DFT results

CeYAsO2 [I4mm, No. 107], O 1s XPS peak, reference: IrO2, in space group 136 / r²SCAN / E_B measured from E_VBM 529.50 eV / core-electron binding energy shift (ΔCEBE) -0.50 eV / initial-state CLS -1.17 eV / screening contribution to the core-level shift 0.68 eV
Sm2SiO4Se [Pbcm, No. 57], Si 2p XPS peak, reference: silicon, in space group 227 / r²SCAN / E_B measured from E_VBM 101.40 eV / core-electron binding energy shift (ΔCEBE) 2.61 eV / initial-state CLS 0.84 eV / screening contribution to the core-level shift 1.77 eV
brownmillerite Ba2In2O5, Ba 3d XPS peak, reference: barium, in space group 229 / r²SCAN / E_B measured from E_VBM 778.25 eV / core-electron binding energy shift (ΔCEBE) -2.25 eV / initial-state CLS -4.09 eV / screening contribution to the core-level shift 1.84 eV
Ba2Bi2O5 [P21/c], Bi 4f7/2 core level / HSE06 / E_B measured from E_VBM 155.45 eV
15R-SiC, Si 2p3/2 XPS peak / HSE06 / E_B measured from E_VBM 98.83 eV
SO3 [P2_1/c, No. 14], O 1s XPS peak, reference: IrO2, in space group 136 / r²SCAN / E_B measured from E_VBM 529.97 eV / core-electron binding energy shift (ΔCEBE) -0.03 eV / initial-state CLS -3.00 eV / screening contribution to the core-level shift 2.96 eV
keutschite (AgCu2AsS4), Cu 2p3/2 XPS peak / HSE06 / E_B measured from E_VBM 929.60 eV
Sr2SnO4 [Cmce], O 1s core level, reference: IrO2, in space group 136 / r²SCAN / E_B measured from E_VBM 527.75 eV / core-electron binding energy shift (ΔCEBE) -2.25 eV / initial-state CLS -3.91 eV / screening contribution to the core-level shift 1.66 eV